At the r2SCAN+rVV10 level, wurtzite magnesium sulphide shows a computed band-gap energy of 4.11 eV.
At the HSE06 level, MnFe2F6 in P42/mnm shows a computed band-gap energy of 3.57 eV.
According to evGW0@r2SCAN, chalcopyrite ZnSnN2 in I-42d (at 5 GPa) has a computed band-gap energy of 1.10 eV.
At the HSE12s level, Ca3CuN2O in P4/mmm shows a computed band-gap energy of 0.00 eV.
At the HSE06 level, NaPbCd2Cl8 in P2/m, #10 shows a computed band-gap energy of 0.17 eV.
According to HSE12s, anti-CdCl2-type yttrium hypocarbide (biaxial ε_∥ = -0.8%, (0001) plane) has a computed band-gap energy of 0.00 eV. Experimentally, unstrained Y2C (R-3m) has a band gap of 0 eV (metallic, no gap).
At the HSE06 level, C8H14N2O7S2 in P2/c, #13 shows a computed band-gap energy of 4.91 eV.
According to DD-RSH-CAM with spin-orbit coupling, zircon-type scandium orthoarsenate has a computed band-gap energy of 7.68 eV.